Calculations on β-Sn with DFT (r2SCAN) yield a net spin moment of 0.0 Bohr magnetons per atom. Calculations on Ti2VGa (P4/mmm) with DFT (r2SCAN) yield a net spin moment of 0.0 Bohr magnetons per atom. With hybrid DFT (HSE06), we obtain for PbO (Pbcm) a net spin moment of 0.0 Bohr magnetons per atom. Calculations on Ta3Nb4V (P4/mmm) with DFT (r2SCAN) yield a net spin moment of 0.0 Bohr magnetons per atom. With r²SCAN+rVV10, we obtain for PtSbI (P-1) a net spin moment of 0.0 Bohr magnetons per atom. Calculations on BaCrPO6 (P312) with PBE0 yield a net spin moment of 0.1 Bohr magnetons per atom. Calculations on Tc2O2F3 (C2/c) with DFT (r2SCAN) yield a net spin moment of 0.0 Bohr magnetons per atom. Calculations on CuHg2Pt2O6 (C2/m) with DFT (r2SCAN) yield a net spin moment of 0.0 Bohr magnetons per atom. With DFT (r2SCAN), we obtain for La2Mg4CoCu (Amm2) a net spin moment of 0.0 Bohr magnetons per atom. With DFT (PBEsol), we obtain for Sc2NiAs (P21/m) a net spin moment of 0.0 Bohr magnetons per atom. With r²SCAN+rVV10, we obtain for WAsO4 (C2/m) a net spin moment of 0.0 Bohr magnetons per atom. Calculations on CrSb(SeO3)4 (P21/c) with r²SCAN+U yield a net spin moment of 0.0 Bohr magnetons per atom. With DFT (r2SCAN), we obtain for Cs4Au7Sn2 (R-3m) a net spin moment of 0.0 Bohr magnetons per atom. Calculations on MnPd5Ga (P4/mmm) with DFT (r2SCAN) yield a net spin moment of 0.0 Bohr magnetons per atom. With DFT (PBEsol), we obtain for MnFe3PtNi3 (Imm2) (-1% biaxial strain in the (001) plane) a net spin moment of 1.5 Bohr magnetons per atom. Calculations on BaRh2SiS6 (Cc) with DFT (r2SCAN) yield a net spin moment of 0.0 Bohr magnetons per atom.